Computed values

Ga5AlN4As2 (#156); DFT-r2SCAN; cell volume 174.3 Å³; number of formula units Z 1